Computed values

| formula | symmetry | theory | result |
|---|---|---|---|
| AlCoLiNb | No. 215 | PET-OMat-S (machine-learned potential) | unit cell volume (Z = 4) 219.1 Å³ |
| AgCu2Ni | No. 10 | EAM (force field) | unit cell volume (8 atoms) 106.7 Å³ |
| LiBa4Y2Cu5O14 | Fmm2 | DFT-r2SCAN | volume of the conventional unit cell 1372 Å³; number of atoms in the cell 104 |
| KTe2Y | No. 164 | SG4 | cell volume (Z = 1) 139.0 Å³ |
| La2NiO5 | No. 12 | r2SCAN+U | cell volume V (32 atoms) 457.6 Å³ |
| BaCuSnO4 | I4mm | DFT-PBEsol | unit cell volume 189.2 Å³; number of formula units Z 2 |
| Pb3ZnSe2Te2 | Amm2 | DFT (LDA) | cell volume V 462.0 Å³; number of formula units Z 2; volume per atom 28.87 Å³ |
| O3Rb2Ti | No. 64 | DFT-HSE06 | cell volume 972.5 Å³; number of atoms in the cell 48 |
| CW2Zr | No. 194 | DFT-HSE06 | cell volume 118.7 Å³; number of atoms in the cell 8; volume per atom 14.84 Å³ |
| BaBiClO2 | No. 63 | DFT-PBEsol | cell volume (20 atoms) 426.9 Å³ |
| FeLiO4Si | No. 62 | PBE+U | unit cell volume (Z = 4) 286.2 Å³ |
| Co3FeMnPd3 | No. 166 | WC | unit cell volume (hexagonal axes, Z = 3) 304.6 Å³ |
| CClLa | No. 12 | r2SCAN+rVV10 | unit-cell volume (Z = 4) 276.7 Å³; volume per atom 23.06 Å³ |
| Sm3Rh4Sn13 | Pm-3n | DFT-r2SCAN | unit-cell volume 916.4 Å³; number of formula units Z 2; volume per atom 22.91 Å³ |
| Ag2CaLi2P2 | No. 166 | PET-MAD-S 1.6 (machine-learned potential) | cell volume V (hexagonal axes) 367.4 Å³; number of atoms in the cell 21; volume per atom 17.50 Å³ |
| CNa4O4 | No. 121 | DFT-r2SCAN | unit-cell volume 257.0 Å³; number of atoms in the cell 18 |
| antifluorite Be2C | - | rSCAN | volume of the conventional unit cell (Z = 4) 80.24 Å³ |
| As2B4BiN | No. 82 | DFT-HSE06 | conventional cell volume (16 atoms) 202.2 Å³ |
| cubic BaNbO3 | - | DFT-r2SCAN | unit cell volume 68.88 Å³; number of formula units Z 1; volume per atom 13.78 Å³ |
| tetragonal BaTiO3 | P4mm | DFT (LDA) | cell volume (5 atoms) 61.42 Å³ |
| Al5Co2Ni2Pt | No. 10 | SevenNet-l3i5 (machine-learned potential) | unit cell volume 124.6 Å³; number of formula units Z 1 |
| AsNi | No. 216 | SevenNet-l3i5 (machine-learned potential) | unit cell volume 149.6 Å³; number of atoms in the cell 8 |
| Cu6Sn | No. 166 | DFT-PBEsol | unit cell volume (hexagonal axes) 268.9 Å³; number of atoms in the cell 21 |
| BaSr2S3 | Immm | PET-OMAD-S (machine-learned potential) | unit cell volume 357.5 Å³; number of atoms in the cell 12; volume per atom 29.79 Å³ |